Simulation summary

We ran r2SCAN on the zirconium nickel silicide ZrNi2Si2 (I4/mmm, No. 139) and found that its mean phonon frequency (Zr) is 150 cm-1, its mean phonon frequency (Ni) is 206 cm-1 and its mean phonon frequency (Si) is 355 cm-1.

When MgNi3Fe5Cr3O16 (R3m) is calculated with r2SCAN, the computed band gap is 0.77 eV.

When ZnO(10-10) grown on Ag2O(100) is calculated with r2SCAN+rVV10 with HSE06 band edges, the valence offset (film less substrate) is -0.399 eV and the conduction offset (film less substrate) is 1.09 eV.

We ran r2SCAN on AgIn (P21/m) and found that its shear modulus is 15.6 GPa, its Young's modulus is 43.4 GPa, its Poisson ratio is 0.39, its density is 8.83 g/cm³, its hydrostatic bulk modulus is 61.9 GPa and its universal anisotropy index is 2.2.